Calculated properties

* ordered Sr3Sb1.5P0.5 (P2_1/c, no. 14): r2SCAN+rVV10 volume of the unit cell 772.2 Å³, number of atoms in the cell 20
* YBi3O6 (R-3): r²SCAN unit cell volume (hexagonal axes, 60 atoms) 1038 Å³
* MoAu3 (R-3m): GGA-PBEsol unit cell volume (hexagonal axes, Z = 3) 197.9 Å³, volume per atom 16.49 Å³
* Bi3LuO6 (R3, no. 146): r2SCAN+rVV10 cell volume V (hexagonal axes, 30 atoms) 458.7 Å³
* Sc2IrO6 (P42/mnm): r²SCAN unit cell volume (Z = 2) 210.1 Å³
* Mg2BaS3 (Cmcm, no. 63): r2SCAN+rVV10 unit cell volume (Z = 4) 545.8 Å³
* TcMoC2 (R-3m, no. 166): r²SCAN conventional cell volume (hexagonal axes) 241.9 Å³, number of formula units Z 6
* Nb2ReRuAu2 (P4mm): r²SCAN unit-cell volume (6 atoms) 99.36 Å³, volume per atom 16.56 Å³